Simulation summary

Calculations on ZrTaNb (P3m1) (-3.6% biaxial strain in the (0001) plane) with HSE yield a DOS within ~0.2 eV of EF of 0.878 states/eV per atom and a Fermi-surface average of vF of 4.139 10⁵ m/s.

Calculations on the (100) facet of LaRu2GeN (Cmcm) (7.9 Å film) with rev-vdW-DF2 yield a DOS within ~0.2 eV of EF of 0.751 states/eV per atom.

With r²SCAN, we obtain for the (101) facet of Ru4CuAl5 (P4/m) (11.0 Å film) a DOS within ~0.2 eV of EF of 0.384 states/eV per atom.

With GGA-PBEsol, we obtain for Nb2Al (P63/mmc) a DOS within ~0.2 eV of EF of 0.740 states/eV per atom, a Drude ħω_p (rms average over x, y and z) of 3.904 eV, a Drude plasma frequency for light polarized in the basal plane of 3.771 eV, a Drude plasma energy ħω_p along the c axis of 4.159 eV, an orientationally averaged ρλ figure of merit of 11.69 10⁻¹⁶ Ω m² and a (ρλ)_ab of 11.49 10⁻¹⁶ Ω m².

Calculations on the (100) facet of Pt4Ni3Sn (I4/mmm) (3.9 Å film) with GGA-PBEsol yield a DOS within ~0.2 eV of EF of 1.386 states/eV per atom, an electron spin polarization in an energy window around EF of -59.41 % and a maximum atom-resolved spin moment of 0.765 Bohr magnetons.

Calculations on BaFeSi3 (I4mm) with PBEsol+SOC yield a DOS within ~0.2 eV of EF of 0.803 states/eV per atom.

Calculations on the (010) surface of Mo2C (Pnnm) (10.4 Å film) with HISS+SOC yield a DOS within ~0.2 eV of EF of 0.453 states/eV per atom.

Calculations on MoTe2F (R-3m) with WC yield a DOS within ~0.2 eV of EF of 0.607 states/eV per atom and a Fermi-surface average of vF of 3.652 10⁵ m/s.

As measured, CrPt3 (Pm-3m) has an ordered moment of 2.22 μB (for Cr, 300 K, ordered alloy). Calculations on L12 CrPt3 (Pm-3m) with r²SCAN yield a DOS within ~0.2 eV of EF of 1.247 states/eV per atom, a Fermi-surface average of vF of 3.106 10⁵ m/s, an electron spin polarization in an energy window around EF of 50.64 % and a maximum atom-resolved spin moment of 3.183 Bohr magnetons.

With LDA, we obtain for SrAg2In (F-43m) a DOS within ~0.2 eV of EF of 0.601 states/eV per atom, an elastic stiffness constant C11 of 64.50 GPa, an elastic stiffness constant C12 of 66.35 GPa and an elastic stiffness constant C44 of 6.43 GPa.

With r²SCAN, we obtain for Ca2Fe2N3 (C2/m) (-2.4% uniaxial strain along [010], other dimensions held) a DOS within ~0.2 eV of EF of 0.629 states/eV per atom, a strain-induced change in total energy of 4.643 meV/atom and an axial stress under uniaxial loading (tensile positive) of -4.971 GPa.

Calculations on ScTiW4 (F-43m) with HISS yield a DOS within ~0.2 eV of EF of 0.690 states/eV per atom.

Calculations on Ti2Ta2C3 (C2/m) (on the lattice of Cr2Ta2C3) with r2SCAN-L yield a DOS within ~0.2 eV of EF of 0.204 states/eV per atom.

With vdW-DF-cx, we obtain for CsCl-type PdIn (-1.5% biaxial strain in the (111) plane) a DOS within ~0.2 eV of EF of 0.348 states/eV per atom, a Fermi-surface average of vF of 10.08 10⁵ m/s, a strain-induced change in total energy of 5.054 meV/atom and a mean in-plane stress σ∥ (positive = tensile) of -3.309 GPa.

Calculations on NiSbSe (Pmn21) with GGA-PBEsol yield a DOS within ~0.2 eV of EF of 0.561 states/eV per atom, an isotropic shear modulus μ (Hill approximation) of 44.07 GPa, a VRH-averaged elastic modulus E of 115.9 GPa, a Drude ħω_p (rms average over x, y and z) of 4.293 eV, an orientationally averaged ρλ figure of merit of 13.17 10⁻¹⁶ Ω m² and a VRH Poisson's ratio of 0.315.

Calculations on MnCo2PdNi4 (P-4m2) with r²SCAN (remark: doubtful: the cell isn't fully relaxed) yield a DOS within ~0.2 eV of EF of 0.843 states/eV per atom, an electron spin polarization in an energy window around EF of -67.21 % and a maximum atom-resolved spin moment of 3.617 Bohr magnetons.